SmCoSb₂ in P4/nmm was studied in r²SCAN, where its DOS at the Fermi level equals 0.39 per eV per atom.
ScCu₃Zn₆ in P2₁/c was studied in r²SCAN, where its partial DOS of Sc 3d states at E_F per eV and Sc atom equals 1.10, its partial DOS of Cu 3d states at E_F per eV and Cu atom equals 0.082 and its partial DOS of Zn 3d states at E_F per eV and Zn atom equals 0.008.